Calculated properties

Q: What does r²SCAN give for a (01$\bar{1}$2)-oriented surface of shandite Co$_{3}$InSnS$_{2}$ (CoInSn termination above S, from the bulk band edges)?
A: The surface electron affinity (EA) is 4.07 eV.

Q: What does r2SCAN+rVV10 give for a (001)-oriented surface of sulfuric anhydride (space group P2$_{1}$/c, No. 14) (O termination above O and SO, from the bulk band edges)?
A: The surface electron affinity (EA) is 3.57 eV.

Task: estimate the r²SCAN result for a (101)-oriented surface of hafnium disulphide (space group P2$_{1}$/m, No. 11) (S termination above S and Hf, from the bulk band edges).
Answer: surface electron affinity (EA) 5.20 eV

Task: estimate the HSE result for a (11$\bar{1}$)-oriented surface of Li$_{2}$SnSe$_{3}$ (space group Cc, No. 9) (2 Se termination above 2 Li, from the bulk band edges).
Answer: surface electron affinity (EA) 4.15 eV